First-principles data

Within r²SCAN, Ca3V2O8 (C2/m) is found to have a mean Bader charge (Ca) of 1.64 e, a mean Bader charge (V) of 2.25 e and a mean Bader charge (O) of -1.18 e. CaTi2Pt2 (I4/mmm) was studied in r²SCAN, where its mean Bader charge (Ca) equals 1.42 e, its mean Bader charge (Ti) equals 1.40 e and its mean Bader charge (Pt) equals -2.11 e. Within r²SCAN, Ca3Pt8Sb (R3m) is found to have a mean Bader charge (Ca) of 1.43 e, a mean Bader charge (Pt) of -0.59 e and a mean Bader charge (Sb) of 0.41 e. Within r²SCAN, K2EuTa5O15 (Pbam) is found to have a mean Bader charge (K) of 0.88 e, a mean Bader charge (Eu) of 2.10 e, a mean Bader charge (Ta) of 3.07 e and a mean Bader charge (O) of -1.28 e. AgCoTe2 (R-3m) was studied in r²SCAN+rVV10, where its mean Bader charge (Ag) equals 0.08 e, its mean Bader charge (Co) equals 0.19 e and its mean Bader charge (Te) equals -0.13 e. Within r²SCAN, SrPdPtAl5 (Imm2) is found to have a mean Bader charge (Sr) of 1.37 e, a mean Bader charge (Pd) of -3.54 e, a mean Bader charge (Pt) of -4.21 e and a mean Bader charge (Al) of 1.28 e. Sr2AgGa5 (Cmcm) was studied in r²SCAN, where its mean Bader charge (Sr) equals 1.35 e, its mean Bader charge (Ag) equals -0.82 e and its mean Bader charge (Ga) equals -0.38 e. MoRu4Al3 (P4/mmm) was studied in r²SCAN, where its mean Bader charge (Mo) equals 0.88 e, its mean Bader charge (Ru) equals -1.74 e and its mean Bader charge (Al) equals 2.03 e. Within r²SCAN+U, Na4Ni3Sb2O10 (C2/m) is found to have a mean Bader charge (Na) of 0.88 e, a mean Bader charge (Ni) of 1.28 e, a mean Bader charge (Sb) of 2.96 e and a mean Bader charge (O) of -1.33 e. Within r²SCAN, V6FeRh (Cmmm) is found to have a mean Bader charge (V) of 0.46 e, a mean Bader charge (Fe) of -0.95 e and a mean Bader charge (Rh) of -1.78 e. Within r²SCAN+rVV10, BiHgBr5 (C2/c) is found to have a mean Bader charge (Bi) of 1.53 e, a mean Bader charge (Hg) of 0.73 e and a mean Bader charge (Br) of -0.45 e. Within r²SCAN+rVV10, Pb2US4 (Pbam) is found to have a mean Bader charge (Pb) of 1.11 e, a mean Bader charge (U) of 2.12 e and a mean Bader charge (S) of -1.09 e. Within r²SCAN, Ir3In7 (Im-3m) is found to have a mean Bader charge (Ir) of -1.28 e and a mean Bader charge (In) of 0.55 e. PbEuBr4 (R-3m) was studied in r²SCAN+rVV10, where its mean Bader charge (Pb) equals 1.19 e, its mean Bader charge (Eu) equals 1.53 e and its mean Bader charge (Br) equals -0.68 e. Within r²SCAN, CaScH5 (C2/c) is found to have a mean Bader charge (Ca) of 1.52 e, a mean Bader charge (Sc) of 1.82 e and a mean Bader charge (H) of -0.67 e. Within r²SCAN, LaRh3Ge2 (P6/mmm) is found to have a mean Bader charge (La) of 1.64 e, a mean Bader charge (Rh) of -0.64 e and a mean Bader charge (Ge) of 0.14 e. Within r²SCAN, BaFeNiAs2 (I-4m2) is found to have a mean Bader charge (Ba) of 1.32 e, a mean Bader charge (Fe) of 0.54 e, a mean Bader charge (Ni) of 0.01 e and a mean Bader charge (As) of -0.94 e. Within r²SCAN, Zr2AuGa2 (C2/m) is found to have a mean Bader charge (Zr) of 1.45 e, a mean Bader charge (Au) of -1.50 e and a mean Bader charge (Ga) of -0.70 e. Within r²SCAN, Ir5In3 (Cmmm) is found to have a mean Bader charge (Ir) of -0.56 e and a mean Bader charge (In) of 0.93 e. Na3Tl3HgBr8 (R-3m) was studied in r²SCAN+rVV10, where its mean Bader charge (Na) equals 0.87 e, its mean Bader charge (Tl) equals 0.68 e, its mean Bader charge (Hg) equals 0.78 e and its mean Bader charge (Br) equals -0.68 e. Within r²SCAN+rVV10, K2GeTe3 (P-1) is found to have a mean Bader charge (K) of 0.80 e, a mean Bader charge (Ge) of 0.45 e and a mean Bader charge (Te) of -0.69 e. Within r²SCAN, La4Ga2P (C2/m) is found to have a mean Bader charge (La) of 1.22 e, a mean Bader charge (Ga) of -1.50 e and a mean Bader charge (P) of -1.87 e. HfAgSi (P-6m2) was studied in r²SCAN, where its mean Bader charge (Hf) equals 1.46 e, its mean Bader charge (Ag) equals -0.84 e and its mean Bader charge (Si) equals -0.62 e. LaPd9Au3 (C2/m) was studied in r²SCAN, where its mean Bader charge (La) equals 1.77 e, its mean Bader charge (Pd) equals -0.11 e and its mean Bader charge (Au) equals -0.27 e.